Q: What does mTASK give for Liᵢ⁰ in monazite-type CaSeO₄ (No. 14) (supercell size: 24 atoms)?
A: The computed HOMO-LUMO gap is 1.997 eV.